Formula	Space group	Method	Remark	Result
Cu₂O₁₁Ta₄	C2	r2SCAN+U	-	volume of the unit cell (68 atoms) 837.1 Å³; volume per atom 12.31 Å³
Ba₂O₆RuZn	Fm3̄m	DFT-r2SCAN	not the ground state	volume of the conventional unit cell (Z = 4) 525.1 Å³